Calculated properties

When Ir1 Mo5 V6 (Immm, orthorhombic) is calculated with r2SCAN, the net magnetic moment per formula unit is 0.00 μB.
We ran r2SCAN on Al6 Au1 La1 (P4/mmm, tetragonal) and found that its net magnetic moment per formula unit is 0.00 μB.
When Sc2CoPd (P4/mmm) is calculated with HSE06 (remark: other calculations of this phase find no net moment), the net magnetic moment is 0.74 μB per formula unit.
When Al1 Fe2 La1 O6 (P4/mmm, tetragonal) is calculated with PBEsol (remark: another spin order may be lower), the net magnetic moment per formula unit is 5.17 μB.
We ran PBE on Fe7Co4Mn3 (P4/mmm) (remark: another spin order may be lower) and found that its magnetic moment per formula unit is 28.47 μB.
When Ni2 Pt1 Rh1 Si2 (P-62m, hexagonal) is calculated with r2SCAN, the magnetic moment is 0.00 μB/formula unit.
We ran HSE06 on Al3 Ba3 O14 Si2 Ta1 (P321, trigonal) and found that its magnetic moment is 0.00 μB per formula unit.
We ran r2SCAN+D4 on Bi4 O7 (P-1, triclinic) and found that its net magnetic moment is 0.00 μB/formula unit.
When Ba2N2(CN2) (P2/c) is calculated with r2SCANh, the net moment is 0.00 μB per formula unit.
When Li1 N4 Na1 Sn1 W1 (I-4, tetragonal) is calculated with r2SCAN+rVV10, the total magnetic moment per formula unit is 0.00 μB.
We ran HSE06 on Al1 Cu1 Ni6 (C2/m, monoclinic) (remark: another spin order may be lower) and found that its total spin moment is 4.22 μB/formula unit.
We ran r2SCAN on Li2RuF6 (P42/mnm) and found that its magnetic moment is 0.00 μB/formula unit.